Calculated properties

crystal & symmetry & theory & remark & result \\
\hline
CrN & P6_3mc, No. 186 & SevenNet-l3i5 (machine-learned potential) & - & volume of the conventional unit cell (Z = 8) 127.5 Å³ \\
CsCl-type TlMg & - & r²SCAN & - & unit cell volume (Z = 1) 47.88 Å³; volume per atom 23.94 Å³ \\
Al2RuB2 & P4/mbm, No. 127 & r²SCAN & - & unit cell volume (10 atoms) 103.1 Å³ \\
Ru3Sr2O10 & C2/m, No. 12 & r²SCAN & - & volume of the conventional unit cell (30 atoms) 387.0 Å³ \\
V3Hf & P4/nmm, No. 129 & GGA-PBEsol & - & unit cell volume 120.1 Å³; number of formula units Z 2 \\
YHfGe & P4/nmm & vdW-DF-cx & - & volume of the conventional unit cell (6 atoms) 133.0 Å³ \\
PuSrKCl6 & P-31c, No. 163 & r2SCAN+rVV10 & - & unit-cell volume (Z = 2) 587.0 Å³; volume per atom 32.61 Å³ \\
PbO2 & C2/m & N12 & - & cell volume (Z = 6) 269.7 Å³ \\
LaTaO4 & Pbca & r2SCANh & - & conventional cell volume (Z = 8) 661.9 Å³ \\
ZnCoPdO4 & Imma & r²SCAN & - & unit cell volume 293.4 Å³; number of formula units Z 4 \\
Ga6Cu3Ca2 & P-62m, No. 189 & r²SCAN & - & volume of the unit cell (Z = 1) 198.9 Å³ \\
spinel Fe2CoO4 & - & GGA-PBEsol & doubtful & cell volume (56 atoms) 515.2 Å³; volume per atom 9.200 Å³ \\
TiSnBa2O6 & P4/mmm, No. 123 & MACE-MPA-0 (machine-learned potential) & - & volume of the conventional unit cell (10 atoms) 138.3 Å³ \\
Ag2Mg3Sc2 & C2/m, No. 12 & r²SCAN & - & cell volume 302.0 Å³; number of formula units Z 2; volume per atom 21.57 Å³ \\
Zr4Se5S3 & Pm, No. 6 & r2SCAN+D3(BJ) & - & conventional cell volume 298.9 Å³; number of formula units Z 1 \\
SnRbCsTeS2 & C2/m, No. 12 & r2SCAN+rVV10 & - & unit cell volume (24 atoms) 906.7 Å³ \\
W2V3Nb2 & C2/m, No. 12 & r²SCAN & - & unit cell volume (Z = 2) 215.2 Å³ \\
MoTiSe4 & Cm, No. 8 & rVV10 & - & volume of the conventional unit cell 260.8 Å³; number of formula units Z 2 \\
CuNi3Co4 & Pmmm, No. 47 & SevenNet-l3i5 (machine-learned potential) & - & unit cell volume (8 atoms) 88.04 Å³; volume per atom 11.00 Å³ \\
Cd3CoTb10 & P6_3/mmc, No. 194 & GGA-PBE & - & volume of the conventional unit cell (28 atoms) 786.8 Å³ \\
Bi4Se3SI4 & Pm, No. 6 & DFT-LDA & - & unit cell volume 368.4 Å³; number of atoms in the cell 12 \\
MgRh2Zn2 & P4/mbm & r²SCAN & - & cell volume V 145.4 Å³; number of formula units Z 2 \\
body-centered cubic Mo & - & rev-vdW-DF2 & - & cell volume V (2 atoms) 31.20 Å³ \\
AlNi6Ru & P4/mmm, No. 123 & GGA-PBE & - & cell volume V 92.66 Å³; number of atoms in the cell 8 \\